formula & method & cell volume V [Å³] \\
\hline
PrRu4P12 (filled skutterudite, Im-3, Z = 2) & experiment & 522 \\